We ran GGA-PBEsol on CoAu₃ (I4/mmm) (remark: not the ground state) and found that its bulk modulus B is 176 GPa.
We ran r²SCAN+rVV10 on LiCdInSe₃ (P2₁) and found that its bulk modulus B is 40 GPa.
We ran PET-OMAD-S (machine-learned potential) on PtRh (R3̄m) and found that its bulk modulus B is 278 GPa.
We ran r²SCAN on Ni₂PdBi₄ (C2/m) and found that its bulk modulus B is 69 GPa.
We ran r²SCAN on HfZrFeSi₂ (C2/m) and found that its bulk modulus B is 149 GPa.
We ran r²SCAN+rVV10 on Zr₂N₂Te (P3̄m1) and found that its bulk modulus B is 144 GPa.
We ran r²SCAN on Sc₈Ag₂Zn (C2/m) and found that its bulk modulus B is 70 GPa.
When VMo2NiP4 (P-3m1) is calculated with r²SCAN, the bulk modulus B is 177 GPa.
When PdPt₂Sb₂ (R3̄m) is calculated with HSE, the bulk modulus B is 136 GPa.
We ran r²SCAN on Y₂NiIn₈ (P4/mmm) and found that its bulk modulus B is 68 GPa.
When 12R-Cs₂NaFeF₆ is calculated with r²SCAN+U, the bulk modulus B is 39 GPa.
When La₃YO₆ (Cm) is calculated with r²SCAN, the bulk modulus B is 131 GPa.
When BaSb4O6 (P4/mmm) (on the lattice of BaV4O6) is calculated with r²SCAN, the bulk modulus B is 453 GPa.
We ran r²SCAN on Ho₃Cu₄Ge₄ (Immm) and found that its bulk modulus B is 110 GPa.
When NdCo₄B (P6/mmm) is calculated with r²SCAN, the bulk modulus B is 156 GPa.
When TiP (Fm3̄m) is calculated with GAM, the bulk modulus B is 131 GPa.